First-principles data

CaO by PBEsol → αV/3 (300 K) 11.83 ppm/K, average Grüneisen parameter at 300 K 1.599, molar heat capacity at constant pressure and 300 K 42.88 J/(mol K), entropy at 298.15 K 40.20 J/(mol K) [lab value: linear thermal expansion coefficient 13.8 10⁻⁶/K (273 to 1973 K), Grüneisen parameter 1.31, heat capacity 42.8 J/(mol K) (lime, 298 K), standard entropy 9.5 cal/(mol K) (cubic)]
L21 GaPd2Sc by PBEsol → softest optical mode frequency at q = 0 (negative if unstable) 97.90 1/cm, αV/3 (300 K) 14.95 ppm/K, average Grüneisen parameter at 300 K 2.543, molar heat capacity at constant pressure and 300 K 100.20 J/(mol K), entropy at 298.15 K 155.80 J/(mol K)
tetragonal PrTeBr in P4/nmm, #129 by PET-OMat, quasi-harmonic to first order, at constant pressure (on a structure that the potential relaxed and DFT didn't) → molar heat capacity Cp at 300 K using a machine-learning force field 75.6 J/(mol K)
omega-Zr in P6/mmm by PBEsol, quasi-harmonic to first order, at constant pressure → heat capacity at constant pressure at 300 K by PBEsol 25.0 J/(mol K) [lab value: Zr (hcp, P63/mmc): heat capacity 25.6 J/(mol K) (293 K)]
tetragonal Al2ZnTi in P4/mmm, #123 by r2SCAN, harmonic, at constant volume → isochoric heat capacity at 298 K from r2SCAN harmonic lattice dynamics 88.8 J/(mol K)
elpasolite YNaCs2F6 in Fm-3m, #225 by PET-OMAD-S (machine-learned potential) → softest optical mode frequency at q = 0 (negative if unstable) 58.95 1/cm, αV/3 (300 K) 31.56 ppm/K, average Grüneisen parameter at 300 K 1.613, molar heat capacity at constant pressure and 300 K 240.1 J/(mol K), entropy at 298.15 K 358.9 J/(mol K)
monoclinic Mo2Nb2O11 in C2/m, #12 by a learned potential, harmonic, at constant volume, on a structure that the potential relaxed and DFT didn't → lattice specific heat Cv at 298 K (harmonic phonons, ML potential) 272 J/(mol K)
tetragonal Al2GaP3 in I-4m2, #119 by PET-OMAD-S (machine-learned potential) → softest optical mode frequency at q = 0 (negative if unstable) 103.6 1/cm, αV/3 (300 K) 3.474 ppm/K, average Grüneisen parameter at 300 K 0.491, molar heat capacity at constant pressure and 300 K 127.02 J/(mol K), entropy at 298.15 K 140.52 J/(mol K)
monoclinic Eu2SiO4 in P2_1/c, #14 by r2SCAN, quasi-harmonic to first order, at constant pressure, with the electrons' part, if any → heat capacity at constant pressure at 300 K (r2SCAN) 134.4 J/(mol K)
orthorhombic ReTi3B6 in Amm2, #38 by PBEsol, quasi-harmonic to first order, at constant pressure → heat capacity at constant pressure at 300 K by PBEsol 162 J/(mol K)
LiSr2CuP2 in Pmmn by PET-MAD, harmonic, at constant volume, on a structure that the potential relaxed and DFT didn't → lattice specific heat Cv at 298 K (harmonic phonons, ML potential) 136.8 J/(mol K)
Ag by PET-OMAD-S (machine-learned potential) → αV/3 (300 K) 17.08 ppm/K, average Grüneisen parameter at 300 K 2.377, molar heat capacity at constant pressure and 300 K 25.13 J/(mol K), entropy at 298.15 K 40.63 J/(mol K) [lab value: linear thermal expansion coefficient 19.1 10⁻⁶/K (fcc, 273 to 373 K), Grüneisen parameter 2.34 (fcc, from thermal expansion, bulk modulus and heat capacity), heat capacity 25.3 J/(mol K) (bulk), standard entropy 10.21 cal/(mol K) (298 K, third-law calorimetry)]
tetragonal TcThPO in P4/nmm, #129 by PBEsol, quasi-harmonic to first order, at constant pressure → heat capacity at constant pressure at 300 K by PBEsol 89.6 J/(mol K)
rhombohedral PaTlO4 in R-3m, #166 by PBEsol, harmonic → PBEsol first phonon gap edge ratio (upper/lower, 1 if gapless) 1, PBEsol zero-point energy 52.3 meV atom⁻¹, PBEsol vibrational entropy S_vib at 298 K 151.8 J/(mol K)
cubic AlMoZr2 in Fm-3m, #225 by PET-OMAD, quasi-harmonic to first order, at constant pressure (on a structure that the potential relaxed and DFT didn't) → molar heat capacity Cp at 300 K using a machine-learning force field 94.0 J/(mol K)
orthorhombic Pt2PdZnO6 in Cmmm, #65 by PBEsol, quasi-harmonic to first order, at constant pressure → heat capacity at constant pressure at 300 K by PBEsol 185 J/(mol K)
hexagonal Cu3TlS2 in P6_3/mmc, #194, element: Tl by r2SCAN, harmonic → r2SCAN ratio of the top to the bottom of the first phonon gap (1 if gapless) 1.26, r2SCAN zero-point vibrational energy 29.6 meV atom⁻¹, harmonic vibrational entropy at 298 K from r2SCAN 255.6 J/(mol K), r2SCAN Tl-projected mean phonon frequency ⟨ω⟩ 30 1/cm, average force constant of the Tl atoms from the r2SCAN meta-GGA 12 N/m, RMS displacement of Tl along one axis at 0 K (r2SCAN) 0.0549 Å [lab value: Cu3TlS2 (C2/m): standard entropy 251.8 J/(mol K) (298 K, EMF)]
hexagonal ZnKAs in P6_3/mmc, #194 by PET-OMAD-S (machine-learned potential) → entropy at 298.15 K 123.27 J/(mol K)
elpasolite-type FeLiK2F6 by harmonic phonons (r2SCAN+U, with PBE+U's Born charges) → S_vib (298 K, r2SCAN+U) 259 J/(mol K), lowest phonon frequency at cell-doubling wave vectors (r2SCAN+U, negative if imaginary) 76 1/cm, first phononic bandgap edge ratio f_upper/f_lower from r2SCAN+U (1 when there is no gap) 1.15, r2SCAN+U maximum zone-center phonon frequency without the nonanalytic correction 534 1/cm, r2SCAN+U most negative phonon frequency (0 if no imaginary modes) 0 1/cm, lowest q = 0 optical phonon wavenumber at the r2SCAN+U level (negative for an unstable mode) 90 1/cm
hexagonal PtTh2Ge2 in P6_3mc, #186 by PET-OMat, quasi-harmonic to first order, at constant pressure (on a structure that the potential relaxed and DFT didn't) → molar heat capacity Cp at 300 K using a machine-learning force field 122.5 J/(mol K)
Mg3Rh4As in Im-3m by PBEsol, quasi-harmonic to first order, at constant pressure, with the electrons' part, if any → heat capacity at constant pressure at 300 K by PBEsol 188.0 J/(mol K)
monoclinic ThP2 in P2_1/m, #11 by r2SCAN+rVV10, harmonic → r2SCAN ratio of the top to the bottom of the first phonon gap (1 if gapless) 1, r2SCAN zero-point vibrational energy 35.8 meV atom⁻¹, harmonic vibrational entropy at 298 K from r2SCAN 92.4 J/(mol K)
B2 MgLa by PBEsol with the coupling to phonons → electronic heat capacity coefficient γel 7.79 mJ/(mol K²) [lab value: Sommerfeld coefficient 6.8 mJ/(mol K²) (specific heat)]
wurtzite CdSe in P6_3mc, #186 by PBEsol → softest optical mode frequency at q = 0 (negative if unstable) 29.86 1/cm, αV/3 (300 K) 3.449 ppm/K, α⊥c(300 K) 3.840 ppm/K, average Grüneisen parameter at 300 K 0.382, molar heat capacity at constant pressure and 300 K 48.18 J/(mol K), entropy at 298.15 K 86.54 J/(mol K) [lab value: linear thermal expansion coefficient 3.8 10⁻⁶/K (300 K), linear thermal expansion coefficient 4.4 10⁻⁶/K (wurtzite, in the basal plane, 300 K), heat capacity 48.8 J/(mol K) (300 K), standard entropy 85 J/(mol K) (α, 298.15 K, second law evaluation, transpiration vapour pressure)]